Calculated properties

| Crystal | Symmetry | Functional | Computed band gap [eV] |
|---|---|---|---|
| Pb2S3 | R-3m | DFT-HSE06 | 0.00 |
| FeAl2S4 | I-4 | DFT-HSE06 | 3.09 |